Simulation summary

crystal & space group & method & D(EF) [per eV per atom] \\
\hline
GaMn2N & C2/m, monoclinic & r²SCAN & 0.42 \\
Ga3Cu8La3 & C2/m, monoclinic & r²SCAN & 0.51 \\
Zn2Ir2Cr & I4/mmm, tetragonal & r²SCAN & 0.31 \\
AlNb2C MAX phase & P63/mmc, hexagonal & r²SCAN & 0.39 \\
La6AgGa & I4/mmm & r²SCAN & 0.82 \\
Rb2In7Bi & P-4m2 & r²SCAN & 0.40 \\
Zn2La & Imma, orthorhombic & r²SCAN & 0.87 \\
Rh2ZrSb & P63/mmc & r²SCAN & 0.55 \\
SnAu & Fm-3m, cubic & r²SCAN & 0.43 \\
ordered Cs1.5Na0.5UTe3 & C2/m, monoclinic & r²SCAN+rVV10 & 0.19 \\
Sc4RhPd2Zn & R-3m & r²SCAN & 0.56 \\
ZrSc3Si8 & Pmm2, orthorhombic & r²SCAN & 0.30 \\
Ga6RuCa2 & P-3m1, trigonal & r²SCAN & 0.30 \\
Y6As2Te3Se & C2/m & r²SCAN+rVV10 & 0.35 \\
Sn4Ti6Gd & R-3m, rhombohedral & r²SCAN & 0.58 \\
InRhSb & F-43m, cubic & r²SCAN & 0.41 \\
AlRu3Sc3Ge2 & P-62m, hexagonal & r²SCAN & 0.40 \\
SnPt6Fe & P4/mmm, tetragonal & r²SCAN & 0.49 \\
Sn2MgLa2 & P4/mbm, tetragonal & r²SCAN & 0.43 \\
InZnZr6 & Pm-3, cubic & r²SCAN & 0.38 \\
MgAl4 & Immm & r²SCAN & 0.38 \\
GaAuMn & Immm, orthorhombic & r²SCAN & 0.25 \\
Sn4Pt2Sr3 & C2/m, monoclinic & r²SCAN & 0.44 \\
HfPdZnAl & F-43m & r²SCAN & 0.31 \\